Calculations on C<sub>7</sub>H<sub>11</sub>ClCuN<sub>2</sub>O [P-1] with r²SCAN+rVV10 yield a magnitude of the O quadrupole coupling constant of 9.12 MHz, a maximum oxygen nuclear quadrupole resonance (NQR) frequency of 2.51 MHz, a Cl-site V<sub>zz</sub> of 13.6 ×10²¹ V/m², a Cl-site field-gradient asymmetry parameter of 0.21, a magnitude of the Cl quadrupole coupling constant of 26.8 MHz and a maximum chlorine nuclear quadrupole resonance (NQR) frequency of 13.5 MHz.
Calculations on Zr3TiN [C2/m] with r²SCAN yield a magnitude of the N quadrupole coupling constant of 0.249 MHz and a maximum nitrogen nuclear quadrupole resonance (NQR) frequency of 0.241 MHz.
Calculations on RuZn [P4/nmm] with r²SCAN yield a magnitude of the Zn quadrupole coupling constant of 3.35 MHz and a maximum zinc nuclear quadrupole resonance (NQR) frequency of 1.00 MHz.
With r²SCAN+U+rVV10, we obtain for BaCrCl<sub>4</sub> [C2/m] a magnitude of the Cr quadrupole coupling constant of 0.751 MHz, a maximum chromium nuclear quadrupole resonance (NQR) frequency of 0.381 MHz, a Cl-site V<sub>zz</sub> of 7.90 ×10²¹ V/m², a Cl-site field-gradient asymmetry parameter of 0.34, a magnitude of the Cl quadrupole coupling constant of 15.6 MHz and a maximum chlorine nuclear quadrupole resonance (NQR) frequency of 7.95 MHz.